DFT results

| Formula | Symmetry | Theory | Result |
|---|---|---|---|
| ScIrCoAl | F-43m | r²SCAN-L | unit cell volume (Z = 4) 227.2 Å³ |
| beta-SrCN2 | R-3m | PET-OMat-S (machine-learned potential) | unit cell volume (hexagonal axes) 212.1 Å³; number of formula units Z 3 |
| tetragonal TaBiCa2O6 | P4/mmm | GGA-PBE | unit cell volume 152.8 Å³; number of formula units Z 1 |
| cubic ZrRb2At6 | Fm-3m | r²SCAN+rVV10 | unit cell volume 1638 Å³; number of atoms in the cell 36 |